formula & space group & system & theory & remark & result \\
\hline
La8Ga2Ge & C2/m & - & r²SCAN & - & elastic constant C44 28.3 GPa; elastic constant C55 4.5 GPa; elastic constant C66 17.1 GPa; elastic constant C15 -0.4 GPa; elastic constant C25 -1.6 GPa; elastic constant C35 0.2 GPa \\
MnNi2Al & Fm-3m & - & HISS & - & lowest optical phonon frequency at Γ (imaginary shown as negative) 232.7 cm⁻¹ \\
K3O8Tl3Zr & No. 166 & - & HSE06 & - & computed minimum direct energy gap 2.31 eV; computed SOC-corrected band gap 2.18 eV; computed lowest direct energy gap with spin–orbit effects 2.30 eV \\
Au3CuRe & No. 15 & biaxially strained by -1% in the (100) plane & PBEsol & doubtful & energy relative to the unstrained structure 3.264 meV per atom \\
Ge3Zr & No. 63 & - & r²SCAN & - & reflectance at a wavelength of 450 nm 60 %; reflectance at a wavelength of 550 nm 62 %; reflectance at a wavelength of 633 nm 60 %; reflectance at a wavelength of 650 nm 61 % \\
RbMn3O8 & C2/m & - & r2SCAN+U & - & average volume per atom 14.4 A^3/atom \\
AgCuHf & No. 129 & - & r²SCAN & - & imaginary part of the interband dielectric function at 0.5 eV 20; imaginary part of the interband dielectric function at 0.75 eV 28; imaginary part of the interband dielectric function at 1 eV 29; imaginary part of the interband dielectric function at 1.25 eV 22; imaginary part of the interband dielectric function at 1.5 eV 23; imaginary part of the interband dielectric function at 2 eV 23 \\
CdSb2 & No. 98 & - & r2SCAN+rVV10 & - & formation energy from the elements -0.04 eV atom⁻¹ \\